Computed values

| Formula | Space group | Functional | Remark | Energy of mixing from AlSi2TaO8 and AlGe2TaO8 in the I-4m2 structure [meV/atom] |
|---|---|---|---|---|
| AlSiGeTaO8 | I-4m2 | DFT (PBE) | doubtful: it includes the strain energy of another functional's geometry | -15.88 |